YbPt<sub>3</sub> intermetallic [Pm-3m] by PET-OMat-S (machine-learned potential) => cell volume V 67.95 Å³, number of formula units Z 1
hafnium silicide (HfSi) [Cmmm] by LDA => cell volume V 66.35 Å³, number of formula units Z 2
In<sub>2</sub>Ga<sub>2</sub>PNAs<sub>2</sub> [Pm] by AM05 => cell volume V 170.5 Å³, number of formula units Z 1
LuOs2 [P63/mmc] by PBEsol => cell volume V (Z = 4) 204.3 Å³
CsRbCu2SSe [Amm2] by PBEsol => cell volume V 390.9 Å³, number of atoms in the cell 12, volume per atom 32.58 Å³
iron ruthenium silicide (FeRuSi<sub>8</sub>) [Cmmm] by PBEsol => cell volume V (Z = 2) 293.9 Å³
BaZnIn3 [I4mm] by r2SCAN => cell volume V 274.2 Å³, number of formula units Z 2
LiRuIn2 [Fm-3m] by SevenNet-l3i5 (machine-learned potential) => cell volume V (16 atoms) 279.0 Å³
Ba<sub>2</sub>PbSiSe<sub>6</sub> [C2] by WC => cell volume V 603.4 Å³, number of atoms in the cell 20, volume per atom 30.17 Å³
Sr<sub>2</sub>SeTe [P4/mmm] by PET-OMAD-S (machine-learned potential) => cell volume V (4 atoms) 132.3 Å³, volume per atom 33.08 Å³
YAu<sub>2</sub>SnAl intermetallic [P4/nmm] by SevenNet-l3i5 (machine-learned potential) => cell volume V (Z = 2) 217.1 Å³
SrZn2O3 [Immm] by HSEsol => cell volume V 143.6 Å³, number of formula units Z 2, volume per atom 11.97 Å³